Simulation summary

According to RPBE, the (11-20) surface of Ir6ZnAl5 [P-3m1] has an adsorption energy of H by RPBE of -0.61 eV, an adsorption energy of OH by RPBE of -0.20 eV and an adsorption energy of H less that of OH by RPBE of -0.41 eV.